Task: estimate the DFT-PBE result for RbSnF$_{3}$ [Pm-3m].
Answer: unit cell volume 105.9 Å³ and number of formula units Z 1

Q: What does PBE+D3(BJ) give for AuInSbCl [Pmn2$_{1}$]?
A: The cell volume V (Z = 2) is 191.9 Å³.

Q: What does DFT (r2SCAN) give for Y$_{3}$Ni$_{4}$Ge$_{4}$ [Immm]?
A: The conventional cell volume (22 atoms) is 366.5 Å³ and the volume per atom is 16.66 Å³.

Task: estimate the DFT (r2SCAN) result for TiRh2Ge [I4/mmm].
Answer: volume of the conventional unit cell 112.6 Å³ and number of atoms in the cell 8

Task: estimate the DFT (r2SCAN) result for PdCu3 [P63/mmc].
Answer: volume of the conventional unit cell (8 atoms) 99.05 Å³ and volume per atom 12.38 Å³

Task: estimate the DFT-PBEsol result for Cd4SnSe5 [I-4].
Answer: volume of the conventional unit cell (20 atoms) 597.4 Å³ and volume per atom 29.87 Å³

Task: estimate the DFT-PBEsol result for La2Bi [I4/mmm].
Answer: unit cell volume (Z = 4) 392.4 Å³

Task: estimate the DFT (r2SCAN) result for Li3BS3 [Pnma].
Answer: unit cell volume (Z = 4) 505.4 Å³ and volume per atom 18.05 Å³

Task: estimate the PET-OMat-S (machine-learned potential) result for HfTiC [Cmmm].
Answer: volume of the conventional unit cell 177.9 Å³ and number of formula units Z 4

Task: estimate the MACE-MPA-0+D3(BJ) (machine-learned potential) result for Ga2AlAs3 [I-4m2].
Answer: conventional cell volume 273.9 Å³ and number of atoms in the cell 12

Task: estimate the DFT (r2SCAN) result for FeCoAl$_{3}$ [P4/mmm].
Answer: volume of the unit cell 121.2 Å³, number of formula units Z 2 and volume per atom 12.12 Å³

Q: What does SevenNet-0 (machine-learned potential) give for Ti$_{2}$TaRu [Ama2]?
A: The unit-cell volume (16 atoms) is 258.4 Å³.